DFT results

- HfNiAl₂ intermetallic in Cmcm, No. 63: DFT (r2SCAN) ρλ product along the least favorable axis 21.6 ×10⁻¹⁶ Ω m²
- Sc2Zr in R32: DFT (r2SCAN) reflectance at 450 nm 59 %, reflectance at 550 nm 55 %, reflectance at 633 nm 57 %, reflectance at 650 nm 56 %
- Ir2CuZn3 in Cmmm, on the lattice of Ir2AuZn3: DFT (PBEsol) mean density of states in a window of roughly ±0.2 eV centred on EF 0.210 states/eV per atom
- CaCu₄Al₈ intermetallic in C2/m, No. 12, Hg replacing Al (Hg_Al) (14-fold site), 1/16 substitution: hybrid DFT (HSE06) mean density of states in a window of roughly ±0.4 eV centred on EF 0.197 states/eV per atom